When tetragonal intermetallic Mo5Al3 (I4/mcm) is calculated with EAM (force field), the Voigt–Reuss–Hill shear modulus is 77.30 GPa, the VRH Young's modulus is 204.8 GPa, the elastic stiffness c11 is 340.7 GPa, the elastic stiffness c12 is 140.9 GPa, the elastic stiffness c13 is 128.9 GPa and the elastic stiffness c33 is 283.7 GPa.
We ran hybrid DFT (HSE06) on hexagonal aluminum rhodium silicide AlRh6Si4 (P-6m2) and found that its formation energy per atom is -0.96 eV/atom.
When In substituting for Ag in PtAg3 (Pm-3m) (1 in 24) is calculated with DFT (r2SCAN), the substitution energy E_sub is -1.14 eV.
When tetragonal La5GeBi4 (I4/m) is calculated with r2SCAN+rVV10, the intraband plasma frequency is 2.55 eV, the root mean square (RMS) electron velocity on the Fermi surface is 3.92 ×10⁵ m/s, the product of electrical resistivity ρ and carrier mean free path λ is 32.1 ×10⁻¹⁶ Ω m², the minimum plasma frequency is 2.43 eV, the ħω_p (max) is 2.78 eV and the electrical resistivity times electron mean free path (ρ·λ) for transport along the best axis is 26.2 ×10⁻¹⁶ Ω m².
We ran DFT (r2SCAN) on rhombohedral actinium cobalt hydride AcCoH6 (R-3m) and found that its actinium electric field gradient (Vzz) is 14.7 ×10²¹ V/m², its EFG asymmetry parameter η at the Ac site is 0.00, its cobalt electric field gradient (Vzz) is -2.61 ×10²¹ V/m², its EFG asymmetry parameter η at the Co site is 0.00, its magnitude of the Co quadrupole coupling constant is 26.6 MHz and its highest-frequency Co NQR line is 5.69 MHz.
When monoclinic sodium bismuth scandium oxide Na3Bi2ScO6 (C2/m) is calculated with DFT (r2SCAN), the electron density-of-states effective mass is 1.5 m₀, the NC (300 K) is 4.7e+19 per cm³, the energy separation between the two lowest conduction bands is 2.04 eV, the valence-band hole effective mass is 1.3 m₀, the valence-band density-of-states effective mass is 3.3 m₀ and the effective density of states in the valence band at room temperature is 1.5e+20 per cm³.
We ran DFT (r2SCAN) on cubic intermetallic ZrNi4Zn (F-43m) and found that its intraband plasma frequency is 2.93 eV, its root mean square (RMS) electron velocity on the Fermi surface is 2.70 ×10⁵ m/s and its product of electrical resistivity ρ and carrier mean free path λ is 16.6 ×10⁻¹⁶ Ω m².
We ran r2SCAN+U on Na3NiF6 (P21/c) and found that its second-order elastic constant C44 is 28.7 GPa, its second-order elastic constant C55 is 21.3 GPa, its second-order elastic constant C66 is 30.3 GPa, its second-order elastic constant C15 is -1.6 GPa, its second-order elastic constant C25 is -5.2 GPa and its second-order elastic constant C35 is 10.0 GPa.